Task: estimate the GAM result for ZnSnSb2 (space group I-42d).
Answer: volume of the unit cell 554.3 Å³ and number of formula units Z 4

Q: What does MACE-MPA-0+D3(BJ) (machine-learned potential) give for Li4Bi2NbSbO12 (space group No. 44)?
A: The volume of the unit cell (40 atoms) is 599.2 Å³ and the volume per atom is 14.98 Å³.